[r2SCAN] Zn2GeP2Se (space group I-4m2), temperature: 300: r2SCAN BTE lattice thermal conductivity along c at room temperature = 14.37 W/m·K
[r²SCAN+rVV10] BaSrBiI (space group R3m), temperature: 300: r2SCAN BTE lattice thermal conductivity along c at room temperature = 0.78 W/m·K
[r2SCAN] InAlO3 (space group R-3), temperature: 300, grain: 20: r2SCAN BTE lattice thermal conductivity along c at room temperature = 14.47 W/m·K
[r2SCAN] La3YSn4O14 (space group R-3m), temperature: 300: r2SCAN BTE lattice thermal conductivity along c at room temperature = 1.93 W/m·K